Sr2CaSi2O7 [P-421m]; r2SCAN; cell volume 364.3 Å³; number of formula units Z 2
CoIr14Ga15Al [R3m, rhombohedral]; r2SCAN; volume of the conventional unit cell (hexagonal axes) 1295 Å³; number of formula units Z 3
RuNi12Ga3 [P4/mmm, tetragonal]; MACE-MPA-0 (machine-learned potential); conventional cell volume 184.6 Å³; number of atoms in the cell 16
Fe10CoPd [P-1, triclinic]; PET-OMat-S (machine-learned potential); unit cell volume 144.0 Å³; number of formula units Z 1
Ag6TeSe6 [R-3m, rhombohedral]; HISS; cell volume (hexagonal axes) 938.0 Å³; number of atoms in the cell 39
KCu2TcBr8 [P-1, triclinic]; r²SCAN+U+rVV10; unit cell volume (12 atoms) 341.2 Å³; volume per atom 28.43 Å³
Ba2CoNaN [P4/mmm, tetragonal]; BEEF-vdW; unit cell volume (5 atoms) 129.9 Å³
CsYIr4Ge2Si2 [P4/mmm, tetragonal]; r2SCAN; unit cell volume (10 atoms) 207.4 Å³